First-principles data

CaGaSi [I41md] by r²SCAN → mean Bader charge (Ca) 1.37 e, mean Bader charge (Ga) -0.48 e, mean Bader charge (Si) -0.89 e
C24H18CuN8O2 [P-1] by r²SCAN+rVV10 → mean Bader charge (Cu) 1.11 e, mean Bader charge (C) 0.15 e, mean Bader charge (O) -1.17 e, mean Bader charge (N) -0.50 e, mean Bader charge (H) 0.09 e
beta-YAl3 [R-3m] by r²SCAN → mean Bader charge (Y) 1.37 e, mean Bader charge (Al) -0.46 e
CaIrO5Zn [C2/c] by r²SCAN → mean Bader charge (Ca) 1.65 e, mean Bader charge (Zn) 1.36 e, mean Bader charge (Ir) 2.31 e, mean Bader charge (O) -1.06 e
As4HfNi4Ti2 [Pm] by r²SCAN → mean Bader charge (Hf) 1.70 e, mean Bader charge (Ti) 1.42 e, mean Bader charge (Ni) -0.20 e, mean Bader charge (As) -0.94 e
Cs5CuO2Se [P4/mmm] by r²SCAN+rVV10 → mean Bader charge (Cs) 0.76 e, mean Bader charge (Cu) 0.33 e, mean Bader charge (O) -1.33 e, mean Bader charge (Se) -1.47 e
C8H18N4O4 [P21/c] by r²SCAN+rVV10 → mean Bader charge (C) 0.17 e, mean Bader charge (H) 0.05 e, mean Bader charge (O) -0.63 e, mean Bader charge (N) 0.05 e
Hf [Cmcm] by r²SCAN → mean Bader charge (Hf) 0.00 e
Nb2Ta3W [P21/m] by r²SCAN → mean Bader charge (Ta) 0.09 e, mean Bader charge (Nb) 0.29 e, mean Bader charge (W) -0.86 e
Cl2GeNd2 [P-3m1] by r²SCAN+rVV10 → mean Bader charge (Nd) 1.74 e, mean Bader charge (Ge) -1.89 e, mean Bader charge (Cl) -0.79 e
Mg2Ag9Ga [P4/mmm] by r²SCAN → mean Bader charge (Mg) 1.57 e, mean Bader charge (Ag) -0.38 e, mean Bader charge (Ga) 0.24 e
Ca2SiZn5 [Cmcm] by r²SCAN → mean Bader charge (Ca) 1.38 e, mean Bader charge (Zn) -0.34 e, mean Bader charge (Si) -1.07 e
Ge2O7S [Pmn21] by r²SCAN+rVV10 → mean Bader charge (Ge) 2.56 e, mean Bader charge (S) 3.97 e, mean Bader charge (O) -1.30 e
C4H8Br2O2Zn [P21/c] by r²SCAN+rVV10 → mean Bader charge (Zn) 1.14 e, mean Bader charge (H) 0.08 e, mean Bader charge (C) 0.42 e, mean Bader charge (O) -1.12 e, mean Bader charge (Br) -0.60 e
Ba2Sr [P-3m1] by r²SCAN → mean Bader charge (Ba) 0.17 e, mean Bader charge (Sr) -0.33 e
LiMg2Pt5 [I4/mmm] by r²SCAN → mean Bader charge (Li) 0.86 e, mean Bader charge (Mg) 1.64 e, mean Bader charge (Pt) -0.83 e
Sr5Nb5O16 [Pmn21] by r²SCAN → mean Bader charge (Sr) 1.64 e, mean Bader charge (Nb) 2.57 e, mean Bader charge (O) -1.31 e
TlBaMoF6 [P-31c] by r²SCAN+U → mean Bader charge (Tl) 0.89 e, mean Bader charge (Ba) 1.76 e, mean Bader charge (Mo) 2.14 e, mean Bader charge (F) -0.80 e
Fe2Ga3La3 [C2/m] by r²SCAN → mean Bader charge (La) 1.23 e, mean Bader charge (Fe) -0.50 e, mean Bader charge (Ga) -0.90 e
OSc6Sn2 [Fm-3m] by r²SCAN → mean Bader charge (Sc) 1.10 e, mean Bader charge (Sn) -2.41 e, mean Bader charge (O) -1.59 e
La4Rh4O11 [Pm] by r²SCAN → mean Bader charge (La) 2.11 e, mean Bader charge (Rh) 1.08 e, mean Bader charge (O) -1.16 e
Ag4Al2Zn5 [P2/m] by r²SCAN → mean Bader charge (Ag) -0.46 e, mean Bader charge (Zn) 0.05 e, mean Bader charge (Al) 0.79 e
C11H12F3NO2 [P21] by r²SCAN+rVV10 → mean Bader charge (C) 0.32 e, mean Bader charge (H) 0.06 e, mean Bader charge (O) -0.86 e, mean Bader charge (N) -0.52 e, mean Bader charge (F) -0.67 e
Ca2CeHfP4 [P2/m] by r²SCAN → mean Bader charge (Ca) 1.44 e, mean Bader charge (Ce) 1.70 e, mean Bader charge (Hf) 1.99 e, mean Bader charge (P) -1.64 e
CsGaTe2 [C2/c] by r²SCAN+rVV10 → mean Bader charge (Cs) 0.78 e, mean Bader charge (Ga) 0.71 e, mean Bader charge (Te) -0.75 e
C15 LuRh2 [Fd-3m] by r²SCAN → mean Bader charge (Lu) 1.62 e, mean Bader charge (Rh) -0.81 e
MnPd3Sb [P4/mmm] by r²SCAN → mean Bader charge (Mn) 0.90 e, mean Bader charge (Pd) -0.39 e, mean Bader charge (Sb) 0.27 e
C10H18I2O4Sn [C2/c] by r²SCAN+rVV10 → mean Bader charge (Sn) 1.66 e, mean Bader charge (H) 0.05 e, mean Bader charge (C) 0.33 e, mean Bader charge (O) -1.20 e, mean Bader charge (I) -0.54 e
CaIrPdGe2 [I-4m2] by r²SCAN → mean Bader charge (Ca) 1.44 e, mean Bader charge (Ir) -0.94 e, mean Bader charge (Pd) -0.50 e, mean Bader charge (Ge) 0.00 e
Co6Sn5B2 [P-62m] by r²SCAN → mean Bader charge (Co) -0.26 e, mean Bader charge (Sn) 0.42 e, mean Bader charge (B) -0.26 e
NiPt3Si4 [P21/m] by r²SCAN → mean Bader charge (Ni) -0.23 e, mean Bader charge (Pt) -1.26 e, mean Bader charge (Si) 1.00 e
LaAgOS [P4/nmm] by r²SCAN → mean Bader charge (Ag) 0.31 e, mean Bader charge (La) 2.07 e, mean Bader charge (O) -1.34 e, mean Bader charge (S) -1.04 e